According to r2SCAN+U, CaFe$_3$Si$_4$O$_{12}$ (C2) has a spin-spiral energy gain over the lowest collinear state of 0.0 meV per magnetic atom, a fraction of the spin-twist energy cost canceled by competing exchange interactions of 0.00 %, an angular deviation δθ from collinearity for the nearest twisted spin pair in the magnetic spiral of 0.00 deg and a twist rate of the spin spiral of 0 ° per nm. According to DFT (r2SCAN), La₂NiRuO₆ (P2₁/c) has a spin-spiral energy gain over the lowest collinear state of 0.0 meV per magnetic atom, a twist rate of the spin spiral of 0 ° per nm, an angular deviation δθ from collinearity for the nearest twisted spin pair in the magnetic spiral of 0.00 deg and a fraction of the spin-twist energy cost canceled by competing exchange interactions of 85 %.